DFT results

| Crystal | Symmetry | Functional | Remark | Result |
|---|---|---|---|---|
| Si9O4N6 | P2_1, monoclinic | r²SCAN | - | unit-cell volume (Z = 2) 508.4 Å³ |
| NiRh2Al | P4/mmm, tetragonal | r²SCAN | - | unit-cell volume 50.69 Å³; number of formula units Z 1; volume per atom 12.67 Å³ |
| NiZnMg2O4 | Cmmm, orthorhombic | r2SCANh | not the ground state | unit-cell volume 148.3 Å³; number of formula units Z 2 |
| Zn4SSeTe2 | P-42m | r²SCAN | - | unit-cell volume (8 atoms) 195.7 Å³ |
| InSc3N4 | C2/m, monoclinic | PBEsol | - | unit-cell volume 369.6 Å³; number of formula units Z 4 |
| SnAu2Ba2 | Immm, orthorhombic | r2SCAN+D3(BJ) | - | unit-cell volume 298.5 Å³; number of formula units Z 2; volume per atom 29.85 Å³ |
| fluorite-type tin(IV) oxide | - | MS-B86bl | - | unit-cell volume 133.3 Å³; number of formula units Z 4 |
| IrRuO5 | Cmc2_1, orthorhombic | r2SCAN+rVV10 | - | unit-cell volume (Z = 4) 309.4 Å³ |